Calculations on YMg5Ag6 (P2/m) with r2SCAN yield a density of states at the Fermi level of 0.36 per eV per atom.

Calculations on trigonal LaRhSe (No. 156) with r2SCAN yield a density of states at the Fermi level of 0.10 per eV per atom.

With r2SCAN, we obtain for rhombohedral Hf2V3Ru (No. 166) a density of states at the Fermi level of 0.78 per eV per atom.

With r2SCAN, we obtain for Mn2ZnC (R3m) a density of states at the Fermi level of 0.32 per eV per atom.